When SrPdVO5 in P-1 (at 600 K) is calculated with DFT (r2SCAN), the median free path (heat carriers) is 9.7 nm, the median speed (heat carriers) is 2.8 km/s and the median lifetime (heat carriers) is 3.2 ps. We ran DFT (r2SCAN) on M'-O₄TaTb (300 K) and found that its median free path (heat carriers) is 32 nm, its median speed (heat carriers) is 2.8 km/s and its median lifetime (heat carriers) is 11 ps. We ran DFT (r2SCAN) on N₂Sc₄Se₃ in C2/m, no. 12 (300 K) and found that its median free path (heat carriers) is 15 nm, its median speed (heat carriers) is 2.8 km/s and its median lifetime (heat carriers) is 6.4 ps. When aluminum telluride (Al₂Te₅) in I4/m, no. 87 (300 K) is calculated with r2SCAN+rVV10, the median free path (heat carriers) is 54 nm, the median speed (heat carriers) is 1.7 km/s and the median lifetime (heat carriers) is 28 ps. When gallium ruthenium oxide (GaRuO₄) in P2₁/c, no. 14 (600 K) is calculated with DFT (r2SCAN), the median free path (heat carriers) is 22 nm, the median speed (heat carriers) is 3.9 km/s and the median lifetime (heat carriers) is 4.6 ps. We ran r2SCAN+rVV10 on MgCdTe2 in P-4m2 (at 300 K) and found that its median free path (heat carriers) is 110 nm, its median speed (heat carriers) is 1.7 km/s and its median lifetime (heat carriers) is 62 ps. We ran r2SCAN+rVV10 on magnesium zinc telluride (Mg₃ZnTe₄) in P4̄3m, no. 215 (300 K) and found that its median free path (heat carriers) is 200 nm, its median speed (heat carriers) is 2.0 km/s and its median lifetime (heat carriers) is 110 ps. When potassium iron sulfide (KFeS₂) in C2/c, no. 15 (300 K) is calculated with DFT (r2SCAN), the median free path (heat carriers) is 4.5 nm, the median speed (heat carriers) is 2.3 km/s and the median lifetime (heat carriers) is 1.8 ps. When LaTeF in P63/mmc (at 300 K) is calculated with DFT (r2SCAN), the median free path (heat carriers) is 20 nm, the median speed (heat carriers) is 2.0 km/s and the median lifetime (heat carriers) is 11 ps. When tetragonal TlInSe2 in I4/mcm (at 300 K) is calculated with r2SCAN+rVV10, the median free path (heat carriers) is 4.1 nm, the median speed (heat carriers) is 1.4 km/s and the median lifetime (heat carriers) is 2.4 ps. We ran DFT (r2SCAN) on Ge₃SiTi₄ in P2₁/m, no. 11 (600 K) and found that its median free path (heat carriers) is 27 nm, its median speed (heat carriers) is 3.3 km/s and its median lifetime (heat carriers) is 7.0 ps. When strontium calcium platinum oxide (Sr₇CaPt₂O₁₂) in R32, no. 155 (600 K) is calculated with DFT (r2SCAN), the median free path (heat carriers) is 14 nm, the median speed (heat carriers) is 2.8 km/s and the median lifetime (heat carriers) is 3.9 ps. When tantalum boride (Ta₅B₆) in Cmmm, no. 65 (600 K) is calculated with DFT (r2SCAN), the median free path (heat carriers) is 50 nm, the median speed (heat carriers) is 2.9 km/s and the median lifetime (heat carriers) is 20 ps. When GdMnO3 in Pnma (at 300 K) is calculated with r2SCAN+U, the median free path (heat carriers) is 37 nm, the median speed (heat carriers) is 2.8 km/s and the median lifetime (heat carriers) is 12 ps. We ran DFT (r2SCAN) on the Pd-Sn compound PdSn₄ in Ccce, no. 68 (300 K) and found that its median free path (heat carriers) is 29 nm, its median speed (heat carriers) is 1.6 km/s and its median lifetime (heat carriers) is 16 ps. When BaO₈P₂Pd in R3̄, no. 148 (600 K) is calculated with DFT (r2SCAN), the median free path (heat carriers) is 13 nm, the median speed (heat carriers) is 2.7 km/s and the median lifetime (heat carriers) is 3.7 ps.